Simulation summary

r²SCAN+rVV10 gives amorphous Zr43Ta37Hf13Si7 oxide (remark: a learned potential made the glass) a harmonic heat capacity (500 K) of 0.419 J/(g K) and a harmonic heat capacity (600 K) of 0.435 J/(g K). r²SCAN+rVV10 predicts that a film of Ag(111) on TiO2(101) (I41/amd) has a shortest distance across of 2.29 Å and an interface dipole of -0.53 eV.